Calculated properties

cadmium gold tin sulfide (CdAu2SnS4) (C2/m); DFT (r2SCAN); volume of the unit cell (16 atoms): 383.0 Å³
Zn2SiO4 (I-42m); TM; volume of the unit cell: 172.8 Å³; number of formula units Z: 2; volume per atom: 12.35 Å³
C9H10N2O5 (P-1); r2SCAN+rVV10; volume of the unit cell (52 atoms): 458.6 Å³; volume per atom: 8.820 Å³
hafnium tin oxide (HfSn3O8) (P2/m); DFT-PBEsol; volume of the unit cell: 147.1 Å³; number of atoms in the cell: 12
HfNBr (P4/nmm); r2SCAN+D4; volume of the unit cell (6 atoms): 116.0 Å³
C15 CaNi2 (Fd-3m); DFT (r2SCAN); volume of the unit cell: 360.2 Å³; number of atoms in the cell: 24
silver copper palladium oxide (AgCuPdO2) (C2/m); DFT (r2SCAN); volume of the unit cell: 512.0 Å³; number of atoms in the cell: 40
Ba2SF2 (P-3m1); vdW-DF-C09; volume of the unit cell (5 atoms): 121.6 Å³
Y3AlO6 (R3); MACE-MPA-0 (machine-learned potential); volume of the unit cell (hexagonal axes): 390.4 Å³; number of atoms in the cell: 30
Ta-Mo compound Ta4Mo3 (P6/mmm); rVV10; volume of the unit cell (7 atoms): 126.2 Å³
Sr4TeSe3 (P4/mmm); hybrid DFT (HSE06); volume of the unit cell (8 atoms): 260.6 Å³; volume per atom: 32.58 Å³
CuAl3PN5 (P21); r2SCAN+rVV10; volume of the unit cell (40 atoms): 402.0 Å³; volume per atom: 10.05 Å³